Simulation summary

* Nd2O5C (Cmcm): HSE06 hybrid DFT (remark: 4f moments left out) magnetic moment 0.00 μB per formula unit
* SiSe (Cmc21): HSE06+D3 magnetic moment 0.00 μB per formula unit